r2SCAN+U+rVV10 predicts that CoNiK2Cl6 (P21/m, No. 11) has a unit-cell volume of 446.4 Å³, a number of formula units Z of 2 and a volume per atom of 22.32 Å³.
SevenNet-0+D3(BJ) (machine-learned potential) gives BiF5 (bismuth(V) fluoride) (I4/m, No. 87) a conventional cell volume of 190.9 Å³, a number of formula units Z of 2 and a volume per atom of 15.91 Å³.
DFT (PBEsol) predicts that Zn2RbCsAs2 (P-3m1, No. 164) has a unit cell volume of 172.9 Å³, a number of atoms in the cell of 6 and a volume per atom of 28.82 Å³.
SevenNet-l3i5 (machine-learned potential) predicts that WSiGe (P3212, No. 153) has a unit cell volume (Z = 3) of 129.7 Å³.